crystal	symmetry	functional	result
BaCa₂O₃	C2/m	r2SCAN meta-GGA	conventional cell volume (24 atoms) 389.8 Å³
Mg₃Cd₃Zn₂O₈	Pmm2	SevenNet-l3i5 (machine-learned potential)	conventional cell volume 181.4 Å³; number of formula units Z 1; volume per atom 11.33 Å³
Zr₂SnN	P6₃/mmc	DFT (PBEsol)	conventional cell volume (8 atoms) 135.0 Å³
V₃Rh₆Ga	P2₁/m	r2SCAN meta-GGA	conventional cell volume (20 atoms) 271.6 Å³
AgPdTe₄	P-3m1	rev-vdW-DF2	conventional cell volume 152.7 Å³; number of atoms in the cell 6
RbIBr	Cm	DFT (PBEsol)	conventional cell volume (24 atoms) 1070 Å³; volume per atom 44.59 Å³
ordered Cd₀.₅Zn₀.₅As₂	P2₁/c	r2SCAN+rVV10	conventional cell volume (24 atoms) 596.4 Å³
ordered Zr₀.₅Ti₀.₅Si₂	C2/m	DFT (PBE)	conventional cell volume 376.1 Å³; number of atoms in the cell 24
Zn3CdSe4	Cm	Stillinger-Weber (force field)	conventional cell volume 382.5 Å³; number of atoms in the cell 16
CsAlC2O6	P-1	MACE-MPA-0 (machine-learned potential)	conventional cell volume (10 atoms) 137.3 Å³
BaLaCuS2Se	Cmcm	SevenNet-l3i5 (machine-learned potential)	conventional cell volume (24 atoms) 646.6 Å³; volume per atom 26.94 Å³
Sr₄AgTi₃O₁₂	Im-3m	r2SCAN meta-GGA	conventional cell volume 488.0 Å³; number of atoms in the cell 40; volume per atom 12.20 Å³